Computed values

At the HSE12s level, orthorhombic C₃H₇NO₂Te [No. 19] shows a calculated minimum direct band gap of 4.469 eV. At the r2SCAN level, Y3IrAu2 [P4/mmm] shows a R(450 nm) of 34 %, a R(550 nm) of 36 %, a R(633 nm) of 50 % and a R(650 nm) of 54 %. According to r2SCAN, tetragonal La₅Sn₃ intermetallic [No. 140] has an ωp of 1.90 eV, a Fermi velocity vF (rms) of 2.30 ×10⁵ m/s, a ρλ of 36.8 ×10⁻¹⁶ Ω m², a plasma frequency along the direction where it is lowest of 1.33 eV, a maximum Drude plasma frequency of 2.69 eV and a figure of merit ρλ along the optimal transport axis of 21.3 ×10⁻¹⁶ Ω m². According to r²SCAN+U, mullite-type YMn₂O₅ has an average vibrational frequency of the yttrium atoms of 184 cm-1, an average vibrational frequency of the manganese atoms of 323 cm-1 and an average vibrational frequency of the oxygen atoms of 462 cm-1. At the r²SCAN+rVV10 level, orthorhombic barium gallium selenide BaGa₂Se₄ [No. 66] shows a u_rms(Se) along a at 298 K of 0.107 Å, a root-mean-square displacement of selenium atoms along b at 298 K of 0.116 Å and a Se c-axis RMS displacement at 298 K of 0.116 Å. At the r2SCAN level, tetragonal MoPd₁₂Au₃ intermetallic [No. 123] shows a maximum ρλ over the transport axes of 25.2 ×10⁻¹⁶ Ω m² and a degree of spin polarization of the current of 2 %. At the HSE06 + spin-orbit coupling level, p-type carriers in orthorhombic Cs₂LiPO₄ [No. 36] (remark: The holes are so heavy that they may hop rather than move in bands, which the calculation assumes) shows a Seebeck coefficient S at T = 300 K and doping concentration 1e+18 cm⁻³ of 755 μV/K, a Seebeck coefficient S at T = 300 K and doping concentration 1e+19 cm⁻³ of 556 μV/K, a Seebeck coefficient S at T = 300 K and doping concentration 1e+20 cm⁻³ of 358 μV/K and a Seebeck coefficient S at T = 300 K and doping concentration 1e+21 cm⁻³ of 158 μV/K. According to r2SCAN, trigonal TiOs₃Be₈ intermetallic [No. 156] has a D(EF) with spin-orbit interaction of 0.36 per eV per atom and a cohesive energy per atom with spin-orbit coupling (SOC) of 5.31 eV atom⁻¹. According to r2SCAN, triclinic MgSe₂O₇ [No. 2] has a hull distance of 17 meV atom⁻¹, an atomisation energy per atom of 3.80 eV atom⁻¹ and a D_calc of 3.25 g/cm3. At the r2SCAN level, orthorhombic BaBiO₃ (barium bismuth oxide) [No. 74] shows a CIELAB lightness of 36, a CIE 1976 a* coordinate of -9, a b* value of -15 and a CIELAB chroma C* of 17. At the r2SCAN level, MgNi on top of a-Al₂O₃ (remark: a learned potential made the glass; this method failed a lab check: effective work function on HfO₂) shows an effective workfunction Φ_eff of 3.39 eV. According to HSE06, tetragonal Ga₂SiTe [No. 122] has a calculated band gap Eg of 1.44 eV. At the r²SCAN+U level, triclinic Na₄FeO₄ (sodium ferrate(IV)) [No. 2] shows an enthalpy of formation of -1.61 eV atom⁻¹. According to r2SCAN, Ca2Pt3Cu [P63/mmc] has an atomic volume of 18.1 Å^3/atom. At the r²SCAN+rVV10 shifted to the HSE06 gap level, Rb2UGeTe4 [P2/m] shows a calculated E_onset − Eg of 0.40 eV, an energy at which direct absorption first reaches 10 per micrometre of 2.29 eV, a coefficient of direct absorption for 589 nm light of 5.1 per μm and a η_max of an ideal 0.5 μm thick solar cell (direct transitions only) of 20.1 %. At the HSE06+BSE level, LuTaO4 [C2/c] (on the lattice of LaTaO4) (remark: doubtful) shows a binding energy Eb of the lowest-energy direct exciton of 0.881 eV, a photon energy of the first optically allowed exciton resonance of 5.076 eV and a n(589 nm) with excitonic effects of 2.149. According to r2SCAN, cubic lithium lutetium ruthenium hydride LiLuRuH₆ [No. 216] has an ε(0) of 13.2. At the r²SCAN+rVV10 level, GdGaO₃(100) on NaBr(110) shows an ideal work of separation (W_sep) of 0.645 J m⁻², a minimum distance across the interface d_min of 2.39 Å and an interface dipole barrier of -0.319 eV. According to r²SCAN with HSE06 band edges, an oxygen-site vacancy in monoclinic potassium sodium thorium oxide K₃NaTh₂O₆ [No. 15] (8f site at (0.15, 0.27, 0.65), most favorable growth conditions for the defect) (remark: further charges may be stable) has a formation energy at the VBM for charge state +2 of -4.02 eV, a formation energy at the VBM for charge state +1 of -1.61 eV and a formation energy at the VBM for charge state 0 of 2.46 eV. According to r2SCAN, tetragonal scandium iridium silicide Sc₃Ir₅Si₂ [No. 127] has an ε2 at 0.5 eV excluding the intraband (Drude) term of 41, an ε2 at 0.75 eV excluding the intraband (Drude) term of 16, an ε2 at 1 eV excluding the intraband (Drude) term of 11, an ε2 at 1.25 eV excluding the intraband (Drude) term of 9.9, an ε2 at 1.5 eV excluding the intraband (Drude) term of 16 and an ε2 at 2 eV excluding the intraband (Drude) term of 15. At the r²SCAN+U level, rhombohedral FeIn(BO₃)₂ [No. 148] shows a shortest B–O bond length of 1.38 Å, a shortest Fe–O bond length of 2.03 Å and a shortest In–O bond length of 2.18 Å. At the r²SCAN+rVV10 level, hexagonal GaN(112̄0) on rhombohedral LaAlO₃(011̄2) shows a minimum distance across the interface d_min of 1.88 Å. According to r²SCAN+rVV10, triclinic C₂H₈Li₂N₁₀O₃ [No. 2] has an elastic stiffness constant C24 of -10.0 GPa, an elastic stiffness constant C25 of 0.2 GPa, an elastic stiffness constant C26 of 1.2 GPa, an elastic stiffness constant C34 of -15.6 GPa, an elastic stiffness constant C35 of 4.2 GPa and an elastic stiffness constant C36 of -4.0 GPa. At the r2SCAN level, CrMnCoSi [F-43m] shows an average volume of chromium atoms by Bader partitioning of 10.7 Å3, an average volume of manganese atoms by Bader partitioning of 10.5 Å3, an average volume of cobalt atoms by Bader partitioning of 11.9 Å3 and an average volume of silicon atoms by Bader partitioning of 13.8 Å3.